r2SCAN meta-GGA run on Al6PdCa2 (P-3m1, No. 164) finished: spectral reflectance R(λ) at 450 nm = 61 %, spectral reflectance R(λ) at 550 nm = 58 %, spectral reflectance R(λ) at 633 nm = 61 %, spectral reflectance R(λ) at 650 nm = 62 %
r²SCAN+rVV10 run on C11H15BF2 (P-1), (010) surface finished: E_surf = 0.15 J m⁻²